Simulation summary

A (1 1 0) slab of Rb4Fe2S5 (P-1, no. 2) (outermost layer Rb, subsurface 2 Rb, from the bulk band edges) was studied in r2SCAN+rVV10, where its surface ionisation energy equals 3.6 eV. A (1 1 0) slab of Ba7SrTi8O24 (I4mm, no. 107) (outermost layer a half-occupied layer of O, subsurface Ba4Ti4O4, from the bulk band edges) was studied in HSE06, where its surface ionisation energy equals 7.1 eV. A (1 0 0) slab of Hf3O3N2 (Cmcm, no. 63) (outermost layer Hf3O3N2, subsurface Hf3O3N2, from the bulk band edges) was studied in r²SCAN, where its surface ionisation energy equals 5.5 eV. Within r2SCAN+rVV10, a (1 1 -2) slab of AsTeSe (C2/m, no. 12) (outermost layer AsTeSe, subsurface AsTeSe, from the bulk band edges) is found to have a surface ionisation energy of 4.9 eV. A (1 1 1) slab of H5As3O10 (P-1, no. 2) (outermost layer H, subsurface a half-occupied layer of O, a half-occupied layer of O and O, from the bulk band edges) was studied in HSE06, where its surface ionisation energy equals 9.9 eV. The (110) surface of Ag2PdF6 (P42/mnm) (ending in F over 2 F, from the bulk band edges) was studied in r²SCAN, where its surface ionisation energy equals 7.5 eV. A (1 0 0) slab of ordered InP0.4As0.6 (I-4m2, no. 119) (8.5 Å film) was studied in r2SCAN+D4, where its surface ionisation energy equals 5.2 eV. Within HSE06, a (1 -1 0) slab of La(H2PO2)3·H2O (P-1, no. 2) (outermost layer H, subsurface H2O, PO, 2 H, O, PO, H, LaP and 2 O, from the bulk band edges) is found to have a surface ionisation energy of 7.8 eV. Within HSE06, the (10-4) surface of Sb4(P2Se6)3 (P21/c) (ending in Se over Se and Se, from the bulk band edges) is found to have a surface ionisation energy of 6.2 eV. A 2D sheet of WMoS3Te (+0.8% biaxial strain in its plane) was studied in WC (remark: doubtful), where its ionisation energy equals 5.8 eV. Within r²SCAN, a (1 1 2) slab of BeSiN2 (P-4m2, no. 115) is found to have a surface ionisation energy of 6.4 eV. A (1 1 0) slab of Sr3PbTe4 (P4/mmm, no. 123) (9.8 Å film) was studied in r²SCAN, where its surface ionisation energy equals 4.7 eV.